{"formula": "PtSeS on Mo0.75W0.25Te2", "xc": "r²SCAN+rVV10 with HSE06 band edges", "conduction band discontinuity ΔEc (positive if higher in the top layer) [eV]": -0.785}
{"formula": "monolayer In2Se3-tet stacked on monolayer TeO2", "xc": "r²SCAN+rVV10 with HSE06 band edges", "conduction band discontinuity ΔEc (positive if higher in the top layer) [eV]": -1.038}